formula; space group; method; ρab (phonon-limited, 300 K) [μΩ-cm]; c-axis ρe-ph at 300 K [μΩ-cm]; EPC constant λ; electron mean free path λ (300 K) [nm]
TaMoN; #129; DFT (PBEsol); 8.246; 49.04; 0.395; 16.09
LaRhAsO; #129; DFT (r2SCAN); 55.59; 13970; 1.222; 2.947